Ba3Ta4O12 in Im-3m by r²SCAN => magnetic moment 0.0 Bohr magnetons per atom
LiNi2H3P4O14 in Cc by r²SCAN+U (remark: the magnetic order is undecided) => magnetic moment 0.2 Bohr magnetons per atom
CdTiMoO6 in P3 by r²SCANh => magnetic moment 0.0 Bohr magnetons per atom
ZrCoSn in P-62m by r²SCAN => magnetic moment 0.0 Bohr magnetons per atom